Computed values

compound, symmetry, system, theory, N(E) within ~0.2 eV of E_F [states/eV per atom]
Ti-Ta-V-Mn compound Ti4TaV3Mn2, "Amm2, #38", "under uniaxial strain of +3% in the [100] direction, other dimensions fixed", LDA, 1.447